Calculated properties

* orthorhombic AgBi3O6 [Cmc21]: DFT (r2SCAN) energy above the convex hull 94 meV atom⁻¹, crystal binding energy relative to isolated atoms 3.60 eV per atom, density of states at the Fermi level 0.17 per eV per atom, bare Sommerfeld coefficient 3.9 mJ/(mol K²), ρ_calc 9.25 g/cm³, ΔEf with SOC -0.777 eV per atom
* Ca8Rh2In [C2]: DFT (r2SCAN) energy above the convex hull 71 meV atom⁻¹, crystal binding energy relative to isolated atoms 3.01 eV per atom, density of states at the Fermi level 0.66 per eV per atom, bare Sommerfeld coefficient 17.1 mJ/(mol K²), ρ_calc 3.03 g/cm³
* Ba3Mg8Zn3 [Immm]: DFT (r2SCAN) energy above the convex hull 76 meV atom⁻¹, crystal binding energy relative to isolated atoms 1.79 eV per atom, density of states at the Fermi level 0.59 per eV per atom, bare Sommerfeld coefficient 19.6 mJ/(mol K²), ρ_calc 3.27 g/cm³
* CaAg10Zn2 [Fmmm]: DFT (r2SCAN) energy above the convex hull 15 meV atom⁻¹, crystal binding energy relative to isolated atoms 2.69 eV per atom, density of states at the Fermi level 0.29 per eV per atom, bare Sommerfeld coefficient 8.8 mJ/(mol K²), ρ_calc 8.76 g/cm³
* cubic ScCo [Pm-3m]: r2SCAN+DMFT at 600 K with a fixed double counting magnetic-ion share of the DMFT DOS at the gap edge where that share is smaller (0 if gapless or if a wide band sets the gap) 0.00 %, electronic heat capacity coefficient by DMFT 2.42 mJ/(mol K²) [observed: Sommerfeld coefficient 2.96 mJ/(mol K²) (CsCl type)]
* tetragonal LaRh2GaSn [P4/nmm]: DFT (r2SCAN) energy above the convex hull 33 meV atom⁻¹, crystal binding energy relative to isolated atoms 5.01 eV per atom, density of states at the Fermi level 0.78 per eV per atom, bare Sommerfeld coefficient 9.15 mJ/(mol K²), ρ_calc 8.68 g/cm³, ΔEf with SOC -0.827 eV per atom
* cubic Mo [Im-3m], -1.2% uniaxial strain along [001]: PBEsol+DMFT electronic specific heat coefficient 1.523 mJ/(mol K²) [observed: unstrained Mo (Im-3m): Sommerfeld coefficient 1.83 mJ/(mol K²)]
* tetragonal TiGeSe4 [I41/a]: PBEsol+DMFT electronic specific heat coefficient 3.426 mJ/(mol K²)